Within r2SCAN, Hf2Ni4AlSi3 [P-4m2] is found to have an E_form of -0.75 eV atom⁻¹.
Fe5Ni6Rh [Cmmm, orthorhombic] was studied in r2SCAN, where its E_form equals -0.11 eV atom⁻¹.
BaMg6Cd2 [P4/mmm, tetragonal] was studied in r2SCAN, where its E_form equals -0.14 eV atom⁻¹.
Within r2SCAN, YScAu2Sn2 [Pm, monoclinic] is found to have an E_form of -0.90 eV atom⁻¹.